Simulation summary

Crystal & Symmetry & System & Theory & Resistivity due to phonon scattering at room temperature, calculated with the r2SCAN functional and any correction for spin-orbit interaction [μΩ-cm] & r2SCAN electron mean free path at room temperature, including any spin-orbit correction [nm] \\
\hline
Sc$_{3}$B$_{3}$N & P$\bar{3}$m1, #164 & spin-orbit: if heavy & phonons alone in r2SCAN, at 300 K & 25.10 & 9.8 \\